AMSET without the carriers' screening of phonons (r2SCAN's bands fitted to HSE06's, with spin-orbit coupling) predicts that Si19C4 [P-43n] (temperature: 900, bands: hse06, carriers: holes, doping: 19) has an AMSET-predicted Seebeck coefficient α at nh = 10¹⁹ cm⁻³ and T = 900 K of 444 μV/K, a (S²σ)_max for hole doping (AMSET, T = 900 K) of 33.2 μW/(cm K²), a doping-optimised p-type AMSET power factor along the most favourable axis at 900 K of 33.2 μW/(cm K²), a p-type power factor anisotropy at 900 K (AMSET, best-axis peak over worst-axis value at the same doping) of 1.0 and a ZT_max (p-type, T = 900 K, κph assumed) of 2.05.